First-principles data

Q: What does r²SCAN+rVV10 give for C7H3Br2NO5 in P21/c?
A: The nearest-neighbour H–O distance is 0.99 Å, the nearest-neighbour C–H distance is 1.08 Å, the nearest-neighbour C–O distance is 1.23 Å, the nearest-neighbour O–N distance is 1.23 Å, the distance between nearest carbon atoms is 1.37 Å and the nearest-neighbour C–Br distance is 1.88 Å.

Q: What does r²SCAN give for CaAgZnIn in F-43m?
A: The nearest-neighbour Ca–Ag distance is 3.00 Å and the nearest-neighbour Zn–In distance is 3.00 Å.

Task: estimate the r²SCAN+rVV10 result for MnTeBr in Pmmn.
Answer: nearest-neighbour Mn–Br distance 2.54 Å and nearest-neighbour Mn–Te distance 2.77 Å

Q: What does r²SCAN+U give for Zn2CoTa2O8 in C2/c?
A: The nearest-neighbour Ta–O distance is 1.83 Å, the nearest-neighbour Zn–O distance is 1.94 Å and the nearest-neighbour Co–O distance is 2.09 Å.

Q: What does r²SCAN+U give for KTl2V3F12 in R-3m?
A: The nearest-neighbour V–F distance is 1.89 Å, the nearest-neighbour Tl–F distance is 2.59 Å and the nearest-neighbour K–F distance is 2.70 Å.

Q: What does r²SCAN give for MnAlCm3S7 in P63?
A: The nearest-neighbour Al–S distance is 2.23 Å, the nearest-neighbour Mn–S distance is 2.52 Å and the Cm–S nearest-neighbor distance is 2.80 Å.

Q: What does r²SCAN give for LiSb3O8 in P21/c?
A: The nearest-neighbour Sb–O distance is 1.94 Å and the nearest-neighbour Li–O distance is 2.02 Å.

Q: What does r²SCAN give for LaFe2Al in R3m?
A: The distance between nearest iron atoms is 2.43 Å, the nearest-neighbour Fe–Al distance is 2.51 Å and the nearest-neighbour La–Al distance is 3.09 Å.

Task: estimate the r²SCAN result for Cu3Cr8GeS16 in R3m.
Answer: nearest-neighbour Cu–S distance 2.26 Å, nearest-neighbour Ge–S distance 2.26 Å and nearest-neighbour Cr–S distance 2.34 Å

Q: What does r²SCAN give for Ca2Au8Zn3Ga in C222?
A: The nearest-neighbour Zn–Ga distance is 2.66 Å, the distance between nearest zinc atoms is 2.66 Å, the distance between nearest gold atoms is 2.77 Å and the nearest-neighbour Ca–Au distance is 2.94 Å.

Task: estimate the r²SCAN+rVV10 result for ReH2Cl6 in C2/c.
Answer: nearest-neighbour H–Cl distance 1.30 Å and nearest-neighbour Re–Cl distance 2.26 Å

Task: estimate the r²SCAN+rVV10 result for Hg2BF4 in Cm.
Answer: nearest-neighbour B–F distance 1.40 Å and distance between nearest mercury atoms 2.67 Å

Task: estimate the r²SCAN result for Li4AsF in Cmc21.
Answer: nearest-neighbour Li–F distance 1.85 Å and nearest-neighbour Li–As distance 2.56 Å

Q: What does r²SCAN give for Ca4Rh3 in C2/c?
A: The distance between nearest rhodium atoms is 2.55 Å and the nearest-neighbour Ca–Rh distance is 2.83 Å.

Task: estimate the r²SCAN result for LaMg3Ge2 in C2/m.
Answer: distance between nearest germanium atoms 2.53 Å, nearest-neighbour Mg–Ge distance 2.68 Å and nearest-neighbour La–Ge distance 3.19 Å

Q: What does r²SCAN give for ScRhAuZn in I-4m2?
A: The nearest-neighbour Rh–Zn distance is 2.78 Å, the nearest-neighbour Sc–Au distance is 2.78 Å and the nearest-neighbour Sc–Rh distance is 2.78 Å.